Computed values

hafnon (HfSiO4) was studied in PET-OMat-S (machine-learned potential), where its cell volume V (Z = 4) equals 263.3 Å³. Within r2SCAN+rVV10, LiLaSiSe4 (Ama2, #40) is found to have a cell volume V (Z = 4) of 697.2 Å³. MgZn3Te4 (I-42m) was studied in GGA-PBEsol, where its cell volume V equals 465.9 Å³ and its number of atoms in the cell equals 16. YIn2Bi (P4/mmm) was studied in r2SCAN+rVV10, where its cell volume V equals 105.0 Å³ and its number of formula units Z equals 1.